DFT results

* rhombohedral BiFrF6 (R-3): DFT (r2SCAN) closest Bi–F contact distance 2.01 angstrom, closest Fr–F contact distance 3.17 angstrom
* orthorhombic ScYSe3 (Pnma): DFT (r2SCAN) closest Sc–Se contact distance 2.65 angstrom, closest Y–Se contact distance 2.85 angstrom
* orthorhombic CrBa2Te3 (Pnma): r²SCAN+rVV10 closest Cr–Te contact distance 2.70 angstrom, closest Ba–Te contact distance 3.42 angstrom
* Sc2Mg3Co2 (Cmmm): DFT (r2SCAN) Co–Co nearest-neighbor distance 2.35 angstrom, closest Sc–Co contact distance 2.64 angstrom, closest Mg–Co contact distance 2.81 angstrom, Mg–Mg nearest-neighbor distance 3.11 angstrom
* monoclinic Fe2Cu2Ge4O13 (P21/m): r²SCAN+U closest Ge–O contact distance 1.71 angstrom, closest Cu–O contact distance 1.93 angstrom, closest Fe–O contact distance 1.97 angstrom
* cubic Ni6Mg2C (Fm-3m): DFT (r2SCAN) closest Ni–C contact distance 1.88 angstrom, closest Mg–Ni contact distance 2.59 angstrom
* rhombohedral NiCo3La2 (R-3m): DFT (r2SCAN) Co–Co nearest-neighbor distance 2.50 angstrom, closest Co–Ni contact distance 2.74 angstrom, closest La–Ni contact distance 2.97 angstrom
* BiCoSbO6 (P42nm): r²SCAN+U closest Sb–O contact distance 1.99 angstrom, closest Co–O contact distance 2.06 angstrom, closest Bi–O contact distance 2.10 angstrom
* orthorhombic SnZnTi (Cmmm): DFT (r2SCAN) closest Ti–Zn contact distance 2.81 angstrom, closest Ti–Sn contact distance 2.86 angstrom
* triclinic C15H16IN3O5 (P-1): r²SCAN+rVV10 closest H–O contact distance 0.97 angstrom, closest C–H contact distance 1.08 angstrom, closest C–O contact distance 1.21 angstrom, N–N nearest-neighbor distance 1.30 angstrom, closest C–N contact distance 1.35 angstrom, C–C nearest-neighbor distance 1.39 angstrom
* CaRhGa2 (Pnma): DFT (r2SCAN) closest Rh–Ga contact distance 2.53 angstrom, closest Ca–Rh contact distance 2.88 angstrom
* monoclinic Tl5RbBr6 (C2/m): r²SCAN+rVV10 closest Tl–Br contact distance 3.29 angstrom, closest Rb–Br contact distance 3.35 angstrom
* monoclinic Sn3Na2Te6 (C2/m): r²SCAN+rVV10 closest Sn–Te contact distance 2.98 angstrom, closest Na–Te contact distance 3.19 angstrom
* triclinic NpI5 (P-1): r²SCAN+rVV10 closest Np–I contact distance 2.88 angstrom
* triclinic Y12Ge5S28 (P1): DFT (r2SCAN) closest Ge–S contact distance 2.18 angstrom, closest Y–S contact distance 2.66 angstrom
* monoclinic Bi2AuCs (P2/m): r²SCAN+rVV10 closest Au–Bi contact distance 2.81 angstrom, closest Cs–Au contact distance 3.48 angstrom